Task: estimate the DFT-PBEsol result for Zn2SeTe in P-4m2 (-2.4% biaxial strain in the (001) plane).
Answer: V/N 24.5 Å^3/atom

Task: estimate the DFT (r2SCAN) result for CuSiPS in Pca21.
Answer: V/N 17.7 Å^3/atom

Q: What does r2SCAN+rVV10 give for SnAc2Te4Se3 in Cmcm?
A: The V/N is 30.7 Å^3/atom.

Task: estimate the PET-MAD-S 1.6 (machine-learned potential) result for NiRuSi4 in P4/mmm.
Answer: V/N 13.9 Å^3/atom